Formula  Space group  Method  Result
tetragonal B2NP  No. 115  GFN1-xTB (tight binding)  average volume per atom 8.9 Å3/atom
triclinic WCsH2F8  No. 2  HSE  theoretical band-gap energy 2.16 eV
Co2AlSi  P4/mmm  LDA (VWN)  N(E) within ~0.2 eV of E_F 0.611 states/eV per atom; mean Fermi speed 3.182 10⁵ m/s; electron spin polarization in an energy window around E_F 1.11 %; largest on-site spin moment 0.444 μB
cubic Fe2Pt  No. 225  HSE12s  frequency of the lowest Γ-point optical mode (negative values denote imaginary frequencies) 176.8 1/cm